r²SCAN gives HfTi₃C₂As₂ in P3m1 an ωp of 3.94 eV, a vF,rms of 3.44 ×10⁵ m/s, a figure of merit ρ0λ of 11.7 ×10⁻¹⁶ Ω m², a min. plasma freq. of 3.59 eV, an ωp,max of 4.10 eV and a resistivity–mean free path product along the best axis of 11.1 ×10⁻¹⁶ Ω m².

r²SCAN predicts that Mn2Pt6B in Fm-3m has a heat of formation of -0.5 eV per atom.